Simulation summary

- SiC (space group Pmma, no. 51): BLYP cell volume (4 atoms) 45.06 Å³
- CuAlSeTe (space group Cc): r2SCAN meta-GGA unit-cell volume 390.0 Å³, number of formula units Z 4
- Si4C3Ge (space group P-43m): SevenNet-0 (machine-learned potential) volume of the conventional unit cell (Z = 1) 101.5 Å³, volume per atom 12.69 Å³
- KN3 (space group R-3m, no. 166): MS1 volume of the unit cell (hexagonal axes) 251.2 Å³, number of formula units Z 3, volume per atom 20.93 Å³
- MnCr3Ga2 (space group Amm2, no. 38): r2SCAN meta-GGA unit-cell volume 143.9 Å³, number of formula units Z 2
- ilmenite-type MgGeO3 (space group R-3): DFT (PBEsol) unit cell volume (hexagonal axes) 293.3 Å³, number of formula units Z 6, volume per atom 9.778 Å³
- ZrSiO4 (space group Amm2): PET-OMat-S+D3(BJ) (machine-learned potential) unit cell volume (Z = 4) 543.9 Å³
- YInGa4Al2N8 (space group Pm, no. 6): PET-MAD-S 1.6 (machine-learned potential) conventional cell volume 198.3 Å³, number of formula units Z 1, volume per atom 12.39 Å³